Calculated properties

Ca4GeS5 (space group I4), at 2 GPa; rSCAN; calculated band gap: 2.30 eV
Cs2TcF6 (space group P-3m1), +2.25% shear strain between [1-100] and [0001]; DFT-PBEsol; calculated band gap: 0.00 eV
zinc-blende CdTe (space group F-43m), +2.25% shear strain between [110] and [001]; DFT (r2SCAN); calculated band gap: 1.10 eV; vs lab value: unstrained CdTe (zincblende, F-43m): band gap 1.43 eV (298 K)
KHC5O4S2 (space group P21/c); hybrid DFT (HSE06); calculated band gap: 1.69 eV
Cs15TlTa8I48 (space group Cm); hybrid DFT (HSE06); calculated band gap: 0.95 eV
C10H10F6O (space group P-1); hybrid DFT (HSE06); calculated band gap: 5.42 eV
BaIn2 (space group P63/mmc); DFT (r2SCAN); calculated band gap: 0.00 eV
LaPdCuLi (space group R3m), +1.2% shear strain between [11-20] and [1-100]; DFT-PBEsol; calculated band gap: 0.00 eV
BiAs3O6 (space group P-3); hybrid DFT (HSE06); calculated band gap: 4.57 eV
CsKCdS2 (space group P3m1); hybrid DFT (HSE06); calculated band gap: 1.50 eV
Li4YPu3S8 (space group R-3m); hybrid DFT (HSE06); calculated band gap: 2.01 eV
LiTlNpCl5 (space group C2/c); hybrid DFT (HSE06); calculated band gap: 3.79 eV